compound, space group, theory, result
TiNi2Al5, P2/m, PBEsol, cell volume (Z = 1) 111.7 Å³; volume per atom 13.96 Å³
KInBi, P4/nmm, r2SCAN+rVV10, unit cell volume 224.1 Å³; number of atoms in the cell 6